formula & symmetry & case & functional & remark & result & measured \\
\hline
MgAgAs-type SnAuLu & - & - & DFT (LDA) & - & lowest ω$_{opt}$(Γ) (< 0 if imaginary) 137.2 cm-1 & - \\
CrB-type CaSi & Cmcm & -0.8% biaxial strain in the (001) plane & PET-OMAD-S (machine-learned potential) & - & lowest ω$_{opt}$(Γ) (< 0 if imaginary) 164.1 cm-1 & - \\
hexagonal InTi$_2$Ge & P6$_3$/mmc & - & DFT-PBEsol & - & lowest ω$_{opt}$(Γ) (< 0 if imaginary) 69.13 cm-1; phonon-limited in-plane resistivity ρ$_{ab}$ at 300 K 39.74 μΩ-cm; phonon-limited resistivity along the c axis at 300 K 72.28 μΩ-cm; λ$_e$-ph 0.312; electronic mean free path at T = 300 K 4.632 nm & - \\
B20 RuSi & - & +1.5% uniaxial deformation along [111] & DFT-PBE & - & lowest ω$_{opt}$(Γ) (< 0 if imaginary) 158.0 cm-1 & - \\
hexagonal VB$_2$ & - & - & DFT-PBE & - & lowest ω$_{opt}$(Γ) (< 0 if imaginary) 467.4 cm-1 & - \\
tetragonal Ti$_2$CuRu & P4/mmm & - & PW91 & - & lowest ω$_{opt}$(Γ) (< 0 if imaginary) 135.5 cm-1 & - \\
trigonal CuAgIrRu & P3m1 & - & PET-MAD-S 1.6 (machine-learned potential) & - & lowest ω$_{opt}$(Γ) (< 0 if imaginary) 57.61 cm-1 & - \\
hexagonal MoTa$_2$N$_3$ & P$\bar{6}$2m & - & DFT-PBEsol & - & lowest ω$_{opt}$(Γ) (< 0 if imaginary) 175.4 cm-1 & - \\
trigonal HfSiC$_2$ & P3m1 & - & MACE-MPA-0 (machine-learned potential) & doubtful: it relaxed to a cell whose proportions differ from the given one's by over 8% & lowest ω$_{opt}$(Γ) (< 0 if imaginary) 162.9 cm-1 & - \\
alpha-WC & - & at 5 GPa & DFT-PBEsol & - & lowest ω$_{opt}$(Γ) (< 0 if imaginary) 607.2 cm-1; phonon-limited in-plane resistivity ρ$_{ab}$ at 300 K 10.41 μΩ-cm; phonon-limited resistivity along the c axis at 300 K 10.57 μΩ-cm; λ$_e$-ph 0.153; electronic mean free path at T = 300 K 26.20 nm & WC (P-6m2) at ambient pressure: resistivity = 19.2 μΩ cm (printed as conductivity), resistivity = 20 μΩ cm (298 K) \\
WMoIrCu & Pmm2 & - & SevenNet-0 (machine-learned potential) & - & lowest ω$_{opt}$(Γ) (< 0 if imaginary) 57.96 cm-1 & - \\
PbSb2O6-type CaSb2O6 & P-31m & - & DFT-PBEsol & - & lowest ω$_{opt}$(Γ) (< 0 if imaginary) 136.6 cm-1; Tr(κ$_L$)/3 at 300 K 10.84 W/(m·K); phonon thermal conductivity perpendicular to the c-axis at 300 K 13.77 W/(m·K); phonon thermal conductivity along the c-axis at 300 K 4.978 W/(m·K); isotropic average of the lattice thermal conductivity tensor at 300 K in the absence of isotopic disorder 10.95 W/(m·K) & - \\
tetragonal Zn$_2$CdSeTe$_2$ & I$\bar{4}$m2 & - & DFT-PBEsol & - & lowest ω$_{opt}$(Γ) (< 0 if imaginary) 39.68 cm-1 & - \\
In2AlP2As & I-4m2 & - & DFT (LDA) & - & lowest ω$_{opt}$(Γ) (< 0 if imaginary) 55.70 cm-1 & - \\
NiCuRu & P3m1 & - & DFT-PBEsol & - & lowest ω$_{opt}$(Γ) (< 0 if imaginary) 114.9 cm-1; phonon-limited in-plane resistivity ρ$_{ab}$ at 300 K 12.44 μΩ-cm; phonon-limited resistivity along the c axis at 300 K 15.64 μΩ-cm; λ$_e$-ph 0.368; electronic mean free path at T = 300 K 5.476 nm & - \\
rhombohedral MoWC & R3m & - & SevenNet-l3i5 (machine-learned potential) & - & lowest ω$_{opt}$(Γ) (< 0 if imaginary) 122.2 cm-1 & - \\